r2SCAN+rVV10 predicts that tetragonal K2PbCdCl6 (P4mm) has a unit-cell volume of 318.2 Å³, a number of atoms in the cell of 10 and a volume per atom of 31.82 Å³.
PBE+D3(BJ) gives W4S5Te3 (Pm) a unit-cell volume of 239.6 Å³ and a number of formula units Z of 1.
SevenNet-l3i5+D3(BJ) (machine-learned potential) gives orthorhombic InAl5PAs5 (Pmm2) a unit-cell volume (12 atoms) of 279.4 Å³.
GGA-PBE gives germanium-II a unit-cell volume of 79.80 Å³ and a number of atoms in the cell of 4.
SevenNet-0 (machine-learned potential) predicts that monoclinic sodium hydroxide (remark: doubtful) has a unit-cell volume of 67.62 Å³ and a number of atoms in the cell of 6.
HSE06 predicts that Rb2GeClI3 (Immm) has a unit-cell volume of 582.0 Å³ and a number of formula units Z of 2.
r²SCAN gives hexagonal TiWHfC (P-6m2) a unit-cell volume (8 atoms) of 119.4 Å³.
r²SCAN predicts that monoclinic C2N2SBr2 (P21/m) has a unit-cell volume (Z = 2) of 326.9 Å³ and a volume per atom of 23.35 Å³.